First-principles data

Fe2MnB (110) in #62 by RPBE (remark: on (110), next to Fe and Mn) -> barrier to splitting gaseous N2 in RPBE 0.31 eV, barrier to splitting adsorbed N2 in RPBE 0.88 eV, transition-state energy for splitting N2 in RPBE 0.31 eV, energy of N2's fragments side by side in RPBE -1.69 eV